According to DFT-PBE, SiGe2P4 (space group P21/m) has a volume of the unit cell (Z = 2) of 326.5 Å³ and a volume per atom of 23.32 Å³.

According to DFT-r2SCAN, NbVAu intermetallic (space group #42) has a volume of the unit cell of 196.0 Å³ and a number of atoms in the cell of 12.

According to r2SCAN+rVV10, Ca2EuP2 (space group P-3m1) has a volume of the unit cell of 136.1 Å³ and a number of atoms in the cell of 5.

According to DFT-PBEsol, Hf₂InP (hafnium indium phosphide) (space group #194) has a volume of the unit cell (Z = 2) of 160.4 Å³ and a volume per atom of 20.05 Å³.

According to DFT-PBEsol, C₂GaGeV₄ (space group #187) has a volume of the unit cell (Z = 1) of 93.08 Å³.

At the DFT (LDA) level, MgAg₅ intermetallic (space group #189) shows a volume of the unit cell of 97.38 Å³ and a number of atoms in the cell of 6.

At the PET-OMat-S (machine-learned potential) level, Br₆Rb₂Se (space group #139) shows a volume of the unit cell (Z = 2) of 646.0 Å³.

At the DFT-r2SCAN level, Ag₂InGaS₄ (silver indium gallium sulfide) (space group #82) shows a volume of the unit cell of 368.7 Å³ and a number of atoms in the cell of 16.

At the r2SCAN+rVV10 level, ZnGa₂O₂ (zinc gallium oxide) (space group #14) shows a volume of the unit cell (Z = 16) of 1125 Å³.

At the DFT-r2SCAN level, bcc lithium metal shows a volume of the unit cell (2 atoms) of 42.09 Å³.

According to DFT-r2SCAN, C₂Ge₂HfZr₃ (space group #35) has a volume of the unit cell of 335.8 Å³ and a number of atoms in the cell of 16.

At the r2SCAN+U level, KLaCr2O8 (space group P21/c) shows a volume of the unit cell of 719.5 Å³ and a number of formula units Z of 4.